Simulation summary

PBEsol run on LaNiRuGe2 (I-4m2, No. 119) finished: unit cell volume (10 atoms) = 176.0 Å³
PET-OMat-S (machine-learned potential) run on ZrNb5N6 (C2/m, No. 12) finished: unit cell volume (Z = 2) = 269.8 Å³